When a CuSi<sub>2</sub>P<sub>3</sub>(13-3) slab (Cc) is calculated with r2SCAN meta-GGA, the surface energy is 1.0 J/m².
We ran r²SCAN+rVV10 on FrCmSe<sub>2</sub> (R-3m) and found that its mean Bader basin volume (Fr) is 41.1 Å³, its mean Bader basin volume (Cm) is 21.0 Å³ and its mean Bader basin volume (Se) is 37.2 Å³.
When ScPt5B (P4/mmm) is calculated with r2SCAN meta-GGA, the permittivity at 633 nm (ε1) is 13 and the permittivity at 633 nm (ε2) is 23.
When La<sub>2</sub>NiGa<sub>10</sub> (I4/mmm) is calculated with r2SCAN meta-GGA, the resistivity rise at 300 K is 0.35 % per K, the resistivity at 77 K is 5.4 μΩ cm, the resistivity of 8nm wire along best of three axes at 300 K is 49 μΩ cm, the current weighted mean free path at 300 K is 12 nm, the Drude lifetime at 300 K is 15 fs and the electronic thermal conductivity by Wiedemann Franz at 300 K is 25 W/(m K).